According to r²SCAN, A15 AlNb3 has a magnetic moment of 0.0 μB per atom.
According to HSE, Ga3InAsP3 in Pmm2 has a magnetic moment of 0.0 μB per atom.
According to r²SCAN, MoCeSi in Pmmn has a magnetic moment of 0.5 μB per atom.
According to GGA-PBEsol, AlB2-type AgB2 has a magnetic moment of 0.0 μB per atom.
According to r²SCAN, Cu2Pd3Sr in P6/mmm has a magnetic moment of 0.0 μB per atom.
According to r2SCAN+rVV10, AlK3Te3 in P21/c has a magnetic moment of 0.0 μB per atom.
According to r2SCAN+U, Ti3La2O9 in I4mm has a magnetic moment of 0.0 μB per atom.
According to r²SCAN, Fe2CrVO6 in R3 has a magnetic moment of 0.0 μB per atom.
At the GGA-PBE level, ZnPtGe in F-43m shows a magnetic moment of 0.0 μB per atom.
According to r²SCAN, Sn4CoLi in I4/mcm has a magnetic moment of 0.0 μB per atom.
At the r2SCAN+rVV10 level, ZrIn2Br6 in R-3 shows a magnetic moment of 0.0 μB per atom.
According to r2SCAN+rVV10, ThPaSbTe in F-43m has a magnetic moment of 0.0 μB per atom.
According to GGA-PBEsol, CuSrGe3 in I4mm has a magnetic moment of 0.0 μB per atom.
At the r²SCAN level, NdEr2O3Br3 in P-3m1 (remark: 4f moments left out) shows a magnetic moment of 0.0 μB per atom.
At the rev-vdW-DF2 level, IrHfTe in F-43m shows a magnetic moment of 0.0 μB per atom.
At the r2SCAN+rVV10 level, Ni2KTeO6 in Ama2 shows a magnetic moment of 0.0 μB per atom.
At the r²SCAN level, K2BeC2O6 in C2 shows a magnetic moment of 0.0 μB per atom.
At the r2SCAN+D4 level, C2H2NI in C2/m shows a magnetic moment of 0.0 μB per atom.
At the r²SCAN level, HfLu2CaO6 in Pc shows a magnetic moment of 0.0 μB per atom.
According to r2SCAN+rVV10, LaRbO2 in R-3m has a magnetic moment of 0.0 μB per atom.
At the r²SCAN level, Al8Fe4Hf in I4/mmm shows a magnetic moment of 0.5 μB per atom.
According to r²SCAN, HgTeO3 in Pnma has a magnetic moment of 0.0 μB per atom.
At the GGA-PBE level, ZrMgBr3Cl3 in P-31m shows a magnetic moment of 0.0 μB per atom.
At the r²SCAN level, ThCdK2O4 in P2/m shows a magnetic moment of 0.0 μB per atom.
At the r2SCAN+rVV10 level, Cs2SbBr4 in I4/mmm shows a magnetic moment of 0.0 μB per atom.
According to r2SCAN+rVV10, NaCuCO3 in Pnma has a magnetic moment of 0.0 μB per atom.
According to HSE, Sc2(BO3)F3 in R32 has a magnetic moment of 0.0 μB per atom.
At the r²SCAN level, TiBa3O5 in Amm2 shows a magnetic moment of 0.0 μB per atom.
According to r²SCAN, PdLi3H4 in Pm-3m has a magnetic moment of 0.0 μB per atom.
At the r²SCAN level, In2AgTe3I in Cm shows a magnetic moment of 0.0 μB per atom.
At the r2SCAN+rVV10 level, Ag2ReBr6 in R-3 shows a magnetic moment of 0.0 μB per atom.
At the r²SCAN level, CoCuCs3O4 in P-1 shows a magnetic moment of 0.0 μB per atom.